DFT results

ZrWSiN (space group R3m) by DFT-r2SCAN => conventional cell volume (hexagonal axes) 171.0 Å³, number of atoms in the cell 12
Pd₄NiPt₄ (space group I4/mmm) by DFT-HSE06 (remark: doubtful) => cell volume V 266.1 Å³, number of atoms in the cell 18, volume per atom 14.78 Å³